Within r²SCAN, a random alloy of Gd0.875Y0.125TaO4 [C2/c] is found to have a formation energy of -3.5 eV per atom.
Within r²SCAN, a (10-12)-oriented surface of ScSe (scandium monoselenide) [P63/mmc] is found to have a surface energy of 0.9 J/m².
Na2Co(SeO4)2·2H2O [P-1] was studied in r2SCAN+U (remark: without LO-TO splitting), where its highest zone-center phonon equals 3408 cm⁻¹.
An oxygen interstitial defect next to a fluorine interstitial defect (O_i–F_i) in zincblende SiGe (alloy with ordered site occupancy) was studied in r²SCAN (remark: F_i(+1) can rearrange into a lower defect; F_i can rearrange into a lower defect), where its binding energy (positive if they attract) (F_i(+1) + O_i(0) → F_i–O_i(+1)) equals 0.74 eV.
Within evGW@r2SCAN, HfSi3C4 [P-4m2] (using the TiSi3C4 cell parameters) is found to have a calculated band gap of 1.3 eV.
CoSbTe [Pmn21] was studied in r²SCAN, where its bulk modulus equals 100 GPa.
a triclinic In4Sn3O12(01-1)/cubic HfO2(111) junction was studied in r2SCAN+rVV10 with HSE06 band edges, where its valence offset (film less substrate) equals -0.562 eV and its conduction offset (film less substrate) equals -3.21 eV.
Within HSE06, Na2TiTeO6 [R3] is found to have a calculated least direct gap of 4.54 eV.
NbSe3 (niobium triselenide) [P21/m] was studied in SCAN, where its isotropic shear modulus equals 21.9 GPa, its isotropic Young's modulus equals 54.3 GPa, its isotropic Poisson's ratio equals 0.236, its elastic constant C11 equals 35.1 GPa, its elastic constant C12 equals 12.1 GPa and its elastic constant C13 equals 18.8 GPa. Measurements on it find a Young's modulus of 250 GPa (298 K, along chain axis, vibrating reed).
Within r2SCAN with HSE06 band edges, the selenium vacancy (V_Se) in wurtzite-stannite Cu2HgSiSe4 (4b (0.23 0.16 0.36), allowed μi giving the lowest defect E_form) is found to have a formation energy with Fermi level at valence band top (charge +2) of 1.07 eV, a formation energy with Fermi level at valence band top (charge +1) of 1.82 eV, a formation energy with Fermi level at valence band top (charge 0) of 1.14 eV, a formation energy with Fermi level at valence band top (charge -1) of 2.26 eV and a formation energy with Fermi level at valence band top (charge -2) of 3.72 eV.
Within r²SCAN, RbLiY2O4 [Cmcm] is found to have a field gradient Vzz (Rb) of 4.36 ×10²¹ V/m², a field gradient's asymmetry (Rb) of 0.79, a quadrupole coupling size (Rb) of 14.1 MHz, a highest NQR line (Rb) of 7.74 MHz, a field gradient Vzz (Li) of 0.142 ×10²¹ V/m² and a field gradient's asymmetry (Li) of 0.43.
Within r2SCAN shifted to the HSE06 gap, Ca4Bi6O13 [Amm2] is found to have an onset of direct absorption at 1 per μm of 3.21 eV, a calculated onset above band gap of 0.31 eV, an onset of direct absorption at 10 per μm of 3.49 eV, a direct absorption at 589 nm of 0.00 per μm and an efficiency of an ideal solar cell 0.5 μm thick by direct absorption of 2.6 %.